Computed values

formula, case, theory, D(E) averaged from about 0.4 eV below to about 0.4 eV above EF [states/eV per atom]
A15 Nb₃Ir, "tungsten incorporated on the iridium sublattice (WIr), substitution level 1/8", HSE06, 0.481